## Cs2Sr2(CO3)3 (I213)
HSE results
theoretical band-gap energy: 6.5 eV

## Zr2AuAg (Pmm2), fixed Zr2AuZn cell
r2SCAN+rVV10 results
theoretical band-gap energy: 0.0 eV